formula	symmetry	method	result
D022 VAl$_3$	-	PBE	unit cell volume (Z = 2) 117.8 Å³
MnCdAsI	P3m1	PBE	unit cell volume (Z = 1) 101.0 Å³; volume per atom 25.24 Å³
IrRhNi$_2$	No. 119	r²SCAN	unit cell volume 97.95 Å³; number of atoms in the cell 8
YbNb(PO4)2	C2/m	r²SCAN	unit cell volume 306.7 Å³; number of formula units Z 2
Nb$_3$Ti$_2$N$_5$	No. 139	PBEsol	unit cell volume 201.2 Å³; number of atoms in the cell 20
TiNiAl$_5$	No. 123	HSEsol	unit cell volume (Z = 1) 104.5 Å³
Hf$_3$ZrO$_8$	No. 38	r²SCAN	unit cell volume 267.5 Å³; number of formula units Z 2; volume per atom 11.15 Å³
ZnCoO$_2$	No. 33	r2SCAN+U	unit cell volume (16 atoms) 190.4 Å³
NaLaSnO$_4$	No. 129	PBEsol	unit cell volume 202.5 Å³; number of formula units Z 2; volume per atom 14.46 Å³
Zn$_5$O$_4$	No. 26	r²SCAN	unit cell volume (72 atoms) 884.9 Å³
HfO$_2$	No. 60	HSE06	unit cell volume (12 atoms) 147.4 Å³
AlPO$_4$	No. 20	r2SCAN+D4	unit cell volume 332.6 Å³; number of atoms in the cell 24